[PBEsol] Ga2NiBa [Cmcm]: unit cell volume = 338.7 Å³, number of atoms in the cell = 16, volume per atom = 21.17 Å³